First-principles data

[MS2] Ti3W2Rh (space group I4/mmm), I4/mmm order with 67% unlike pairs (remark: doubtful: it includes the strain energy of another functional's geometry): energy relative to the P4/mmm order = 14.27 meV/atom